formula	symmetry	functional	result
orthorhombic Mg2PN3	Cmc21	r2SCAN	electron Fröhlich coupling constant 1.11; electron polaron stabilization energy 104 meV; electron-polaron mass m_pol 0.49 m_e; dimensionless Fröhlich hole–phonon coupling constant 2.10; binding energy E_pol of a hole polaron 200 meV; polaron mass for holes 2.2 m_e
monoclinic Rb2Bi2(SeO3)3F2	Cm	r2SCAN	electron Fröhlich coupling constant 3.59; electron polaron stabilization energy 145 meV; electron-polaron mass m_pol 1.3 m_e; averaged LO-phonon energy ELO 38 meV
rhombohedral cesium dichloroiodide	R-3m	r2SCAN+rVV10 and r2SCAN	electron Fröhlich coupling constant 5.17; electron polaron stabilization energy 92 meV; dimensionless Fröhlich hole–phonon coupling constant 5.56; averaged LO-phonon energy ELO 18 meV
monoclinic SrSiN2	P21/c	r2SCAN	electron Fröhlich coupling constant 1.77; electron polaron stabilization energy 98 meV; electron-polaron mass m_pol 0.63 m_e; dimensionless Fröhlich hole–phonon coupling constant 3.12; binding energy E_pol of a hole polaron 172 meV; polaron mass for holes 2.6 m_e
monoclinic CsAg3S2	C2/m	r2SCAN	electron Fröhlich coupling constant 1.18; electron polaron stabilization energy 22 meV; electron-polaron mass m_pol 0.32 m_e; dimensionless Fröhlich hole–phonon coupling constant 2.68; binding energy E_pol of a hole polaron 51 meV; averaged LO-phonon energy ELO 19 meV
monoclinic Tl2PbHfS4	C2/c	r2SCAN+rVV10 and r2SCAN	electron Fröhlich coupling constant 1.03; electron polaron stabilization energy 29 meV; electron-polaron mass m_pol 0.37 m_e; dimensionless Fröhlich hole–phonon coupling constant 1.16; binding energy E_pol of a hole polaron 33 meV; polaron mass for holes 0.48 m_e
NaP4N7	C2/c	r2SCAN	electron Fröhlich coupling constant 1.70; electron polaron stabilization energy 172 meV; electron-polaron mass m_pol 1.4 m_e; dimensionless Fröhlich hole–phonon coupling constant 2.84; binding energy E_pol of a hole polaron 293 meV
monoclinic AlAsSe3	C2/m	r2SCAN+rVV10 and r2SCAN	electron Fröhlich coupling constant 0.510; electron polaron stabilization energy 16 meV; electron-polaron mass m_pol 0.33 m_e; averaged LO-phonon energy ELO 33 meV
orthorhombic Ba2ZnF6	Cmce	r2SCAN	electron Fröhlich coupling constant 4.66; electron polaron stabilization energy 198 meV; electron-polaron mass m_pol 2.0 m_e; averaged LO-phonon energy ELO 40 meV
orthorhombic K2AlF5·H2O	Cmcm	r2SCAN	electron Fröhlich coupling constant 4.67; electron polaron stabilization energy 223 meV; electron-polaron mass m_pol 1.8 m_e; dimensionless Fröhlich hole–phonon coupling constant 18.9; averaged LO-phonon energy ELO 44 meV
orthorhombic K2BiMoO4(PO4)	Ibca	r2SCAN	electron Fröhlich coupling constant 8.19; averaged LO-phonon energy ELO 42 meV
BiSbF8	P21/m	r2SCAN+rVV10 and r2SCAN	electron Fröhlich coupling constant 5.31; electron polaron stabilization energy 225 meV; dimensionless Fröhlich hole–phonon coupling constant 13.0; averaged LO-phonon energy ELO 39 meV
monoclinic NaY(PO4)F	C2/m	r2SCAN	electron Fröhlich coupling constant 3.01; electron polaron stabilization energy 184 meV; electron-polaron mass m_pol 0.98 m_e; dimensionless Fröhlich hole–phonon coupling constant 10.4; averaged LO-phonon energy ELO 58 meV
calcium ferrite-type strontium scandate	-	r2SCAN	electron Fröhlich coupling constant 2.41; electron polaron stabilization energy 191 meV; electron-polaron mass m_pol 1.5 m_e; dimensionless Fröhlich hole–phonon coupling constant 4.16; binding energy E_pol of a hole polaron 341 meV
orthorhombic NaCaAsO4	Pnma	r2SCAN	electron Fröhlich coupling constant 2.32; electron polaron stabilization energy 144 meV; electron-polaron mass m_pol 0.78 m_e; averaged LO-phonon energy ELO 60 meV
orthorhombic InSbS3	Pnma	r2SCAN+rVV10 and r2SCAN	electron Fröhlich coupling constant 1.48; electron polaron stabilization energy 39 meV; electron-polaron mass m_pol 0.68 m_e; averaged LO-phonon energy ELO 26 meV